Computed values

tetragonal Y2TaMnSi2 [P-4m2, no. 115] by r2SCAN => electrons per atom (filled shells, Si 3p) 3.2, band centre from the Fermi level (filled shells, Si 3p) -2.72 eV
tetragonal HfTi2Al2 [P4/mbm, no. 127] by r2SCAN => shear modulus 85.1 GPa, Young's modulus 204 GPa, Poisson ratio 0.20, density 6.14 g/cm³, hydrostatic bulk modulus 113 GPa, universal anisotropy index 0.19
rhombohedral UHICl [R3m, no. 160] by r2SCAN+rVV10 => mean Bader charge (U) 1.90 e, mean Bader charge (H) -0.60 e, mean Bader charge (I) -0.57 e, mean Bader charge (Cl) -0.72 e
orthorhombic calcium pyrotantalate [Cmcm, no. 63] by r2SCAN => energy above hull 36 meV/atom, cohesive energy 6.92 eV/atom, density 6.26 g/cm³, formation energy with spin-orbit coupling -3.289 eV/atom
monoclinic SrAcAgSe3 [P2_1/m, no. 11] by r2SCAN+rVV10 => field gradient Vzz (Ac) -6.05 ×10²¹ V/m², field gradient's asymmetry (Ac) 0.11
Ir4PdAl5 [P4/mmm] by r2SCAN => states at the Fermi level 0.14 per eV per atom
monoclinic K3Ce2PaS6 [C2/m, no. 12] by r2SCAN+rVV10 => formation energy -2.00 eV per atom
orthorhombic LiSr2InGe2 [Pnma, no. 62] by r2SCAN => bulk modulus 42 GPa
tetragonal CuAu2TaSe4 [P-42m, no. 111], temperature: 600, bands: hse06, carriers: electrons, doping: 19 by strained cells' levels (r2SCAN, without spin-orbit coupling) => electrons' deformation potential 3.1 eV
tetragonal ordered In0.8Al0.2Sb [I-4m2, no. 119], +1.5% [110]/[001] shear strain by PET-OMat-S+D3(BJ) (machine-learned potential) => lowest optical phonon at the zone centre (negative if imaginary) 26.55 cm⁻¹
tetragonal SrPr2Sc2O7 [I4/mmm, no. 139] by r2SCAN shifted to the HSE06 gap (remark: 4f levels left out) => onset of direct absorption at 1 per μm 5.66 eV, theoretical onset above band gap 0.59 eV, onset of direct absorption at 10 per μm 6.22 eV, direct absorption at 589 nm 0.00 per μm, efficiency of an ideal solar cell 0.5 μm thick by direct absorption 0.0 %
cubic Rb4CdU3O12 [Im-3m, no. 229] by r2SCAN shifted to the HSE06 gap => refractive index at long wavelengths 2.02, electronic permittivity 4.06, refractive index at 589 nm 2.07, Abbe number 24, onset of direct absorption at 1 per μm 4.26 eV, theoretical onset above band gap 0.45 eV